Fe2NiGa inverse Heusler alloy by MS-PBEl => formation energy per atom -0.26 eV/atom
KSnO2 in P-1, no. 2 by DFT-r2SCAN => formation energy per atom -1.71 eV/atom
SrAgHfTaO6 in P21, no. 4 by DFT-r2SCAN => formation energy per atom -2.98 eV/atom
ZrMoC2 in R-3m, no. 166 by DFT-r2SCAN => formation energy per atom -0.49 eV/atom